Simulation summary

r2SCAN+rVV10 run on LiCuIn₂Se₄ in I-4, No. 82 finished: net magnetic moment μ = 0.0 μB per atom
optB86b-vdW run on RhSBr in Pmmn, No. 59 finished: net magnetic moment μ = 0.0 μB per atom
DFT (PBE) run on Ba₂Er₂Se₃S₂ in Cmc2₁, No. 36 (remark: 4f moments left out) finished: net magnetic moment μ = 0.0 μB per atom
DFT (r2SCAN) run on TaV₃C₄ in Pm-3m, No. 221 finished: net magnetic moment μ = 0.0 μB per atom
DFT (r2SCAN) run on BiCuF₆ in P4₂/m, No. 84 finished: net magnetic moment μ = 0.0 μB per atom
DFT (r2SCAN) run on KTaF₆ in P4₂/mcm, No. 132 finished: net magnetic moment μ = 0.0 μB per atom
r2SCAN+rVV10 run on KLi2DyI6 in R3 (remark: 4f moments left out) finished: net magnetic moment μ = 0.0 μB per atom
DFT (r2SCAN) run on Rb₂Na₂ZnP₂ in R-3m, No. 166 finished: net magnetic moment μ = 0.0 μB per atom
DFT (PBE) run on NiAl in P-6m2, on the lattice of TiAl finished: net magnetic moment μ = 0.0 μB per atom
DFT (r2SCAN) run on Ba₂Pd₂In in C2/c, No. 15 finished: net magnetic moment μ = 0.0 μB per atom
DFT (r2SCAN) run on LaScAl₂ in P4/mmm, No. 123 finished: net magnetic moment μ = 0.0 μB per atom
hybrid DFT (HSE06) run on MgBe₂BP₃O₁₂ in C2, No. 5 finished: net magnetic moment μ = 0.0 μB per atom
DFT (r2SCAN) run on alpha-NaBH4 in F-43m finished: net magnetic moment μ = 0.0 μB per atom
r2SCAN+U run on Zn3Al2CrO8 in C2/m finished: net magnetic moment μ = 0.0 μB per atom
r2SCAN+rVV10 run on K₃AsTe₄ in Pnma, No. 62 finished: net magnetic moment μ = 0.0 μB per atom
DFT (r2SCAN) run on TlICl4 in C2/c finished: net magnetic moment μ = 0.0 μB per atom